According to r2SCAN, tetragonal Co2WTi3 [P4/mmm] has an interband contribution to ε2 at 3 eV of 23 and an interband contribution to ε2 at 5 eV of 11.